First-principles data

Formula	Space group	System	Method	Remark	Result
Ca2PaP3	C2/m	-	hybrid DFT (HSE06)	-	theoretical smallest valence-to-conduction band separation at the same k-point 1.64 eV
orthorhombic Pd₂In(001) surface	Pnma	8.2-Å-thick slab	DFT-PBEsol	-	work function Φ 4.5 eV
CsCl-type potassium hydride	Pm3̄m	under biaxial strain of +2.4% in the (001) plane, other dimensions fixed	optPBE-vdW	without LO-TO splitting	ω_max(Γ) 371 cm⁻¹
fluorite-type radium fluoride	-	-	DFT (r2SCAN)	-	C11 82.5 GPa; C12 42.0 GPa; C44 23.6 GPa
triclinic SrZnHf₂O₆	P1̄	-	DFT (r2SCAN)	-	magnetic moment per atom 0.0 μB per atom
monoclinic K₃NaFeCl₆	C2/c	-	r²SCAN+U+rVV10	-	shortest Fe–Cl bond length 2.48 Å; shortest Na–Cl bond length 2.77 Å; shortest K–Cl bond length 3.12 Å
orthorhombic Ta₁₄NbMo	Cmmm	-	DFT (r2SCAN)	-	real part of the dielectric function at 633 nm -3.0; Im(ε) at 633 nm 9.3
tetragonal ZrRhAu₂	I4̄m2	-	DFT (r2SCAN)	-	DOS at EF 0.33 per eV per atom
trigonal SrMg₂Bi₂(0001)/orthorhombic CaBr₂(100), fit 2	-	-	r²SCAN+rVV10	-	ideal work of separation 0.406 J m-2; minimum interfacial distance 2.58 Å; interface dipole Δ -1.57 eV
rhombohedral Ti₂MnPtSb₂	R3m	-	DFT (r2SCAN)	-	DOS at EF 0.31 per eV per atom
stannite-type Cu₂HgSnTe₄	-	T = 300 K	r²SCAN+rVV10	-	ω at 50% κph accumulation 23 cm⁻¹; ω at 90% κph accumulation 73 cm⁻¹
orthorhombic KEuPO₄	Pnma	-	DFT (r2SCAN)	-	linear pressure coefficient of Eg 15.1 meV/GPa; theoretical band gap volume deformation potential -1.06 eV; theoretical direct band gap deformation potential ∂Eg,dir/∂ln V -1.06 eV; logarithmic derivative of the magnetic moment with respect to volume 0.01; hydrostatic bulk modulus 70.2 GPa
KNaGeF6	Pnma	-	DFT (r2SCAN)	-	F 2p orbital occupancy per atom 5.6; occupied F 2p band centre relative to the VBM -1.37 eV
rhombohedral ScMoN₂	R3̄m	-	DFT (r2SCAN)	-	PDOS(EF) of scandium 3d orbitals per eV per atom of Sc 0.062; PDOS(EF) of molybdenum 4d orbitals per eV per atom of Mo 0.57; PDOS(EF) of nitrogen 2p orbitals per eV per atom of N 0.11
Cu2FeGeSe4	Fmm2	Bi substituting for Ge, 1 in 4	DFT-PBEsol	-	density of states within about 0.4 eV of the Fermi energy 0.429 states/eV per atom; spin polarization near the Fermi level -8.50 %; total magnetization of the cell 0.265 μB; maximum local spin moment 3.011 μB
orthorhombic Ti₆Rh₅Ge	Immm	-	DFT (r2SCAN)	-	mean net atomic charge of Ti from Bader analysis 1.34 e; mean net atomic charge of Rh from Bader analysis -1.41 e; mean net atomic charge of Ge from Bader analysis -1.00 e
monoclinic LiZnAlS₃	P2₁	-	DFT (r2SCAN)	-	magnetic moment per atom 0.0 μB per atom
cubic AgCu₃Cr₄O₁₂	Im3̄	-	r²SCAN+U	-	shortest Cu–O bond length 1.85 Å; shortest Cr–O bond length 1.94 Å; shortest Ag–O bond length 2.61 Å
Sc2TeSe2	Immm	N on Se's site, in the growth that favours it most	r²SCAN+rVV10 with HSE06 band edges	-	charge-state 0 formation energy (EF at the VB maximum) 1.60 eV; charge-state -1 formation energy (EF at the VB maximum) 1.61 eV
amorphous Al35Y23B21Si21 oxide	-	-	r²SCAN+rVV10	a learned potential made the glass	ρ 3.370 g/cm3; E 105.257 GPa; average cation coordination 4.658; average bond distance 1.894 Å; energy of formation -3.188 eV atom⁻¹
orthorhombic PtAlIn₃Ga	I2₁2₁2₁	-	MACE-MPA-0 (machine-learned potential)	-	ΔEf -0.3 eV atom⁻¹
hexagonal Mg₃Pd	P6₃/mmc	-	r²SCAN, from the optical spectrum	-	ħω_p (Drude) 6.83 eV
orthorhombic Sc₄GeSe₃	Cmmm	-	DFT (r2SCAN)	-	theoretical Eg 0.0 eV
orthorhombic KSrI₃	Cmcm	P = 4 GPa	DFT-PBEsol	without LO-TO splitting	ω_max(Γ) 176 cm⁻¹